First-principles data

BaMgFe4O8 (P-31m), start: r²SCAN by G0W0@r2SCAN → r2SCAN+G0W0 band gap 4.20 eV, smallest same-spin direct gap from G0W0 on top of r²SCAN 4.20 eV, spin splitting of the conduction band edge (r2SCAN+G0W0) 0.00 eV, valence band edge spin splitting (G0W0 on r2SCAN) 0.00 eV
MgCo2Mn2O8 (Imm2), start: r²SCAN by G0W0@r2SCAN → r2SCAN+G0W0 band gap 2.16 eV, smallest same-spin direct gap from G0W0 on top of r²SCAN 2.27 eV, spin splitting of the conduction band edge (r2SCAN+G0W0) 0.00 eV, valence band edge spin splitting (G0W0 on r2SCAN) 0.00 eV
TiV2O4 (Fd-3m), start: r²SCAN by G0W0@r2SCAN → r2SCAN+G0W0 band gap 1.38 eV, smallest same-spin direct gap from G0W0 on top of r²SCAN 1.44 eV, spin splitting of the conduction band edge (r2SCAN+G0W0) 0.00 eV, valence band edge spin splitting (G0W0 on r2SCAN) 0.00 eV
Ni2MoO4 (Fd-3m), start: r²SCAN by G0W0@r2SCAN → r2SCAN+G0W0 band gap 1.28 eV, smallest same-spin direct gap from G0W0 on top of r²SCAN 1.36 eV, spin splitting of the conduction band edge (r2SCAN+G0W0) 0.74 eV, valence band edge spin splitting (G0W0 on r2SCAN) 1.37 eV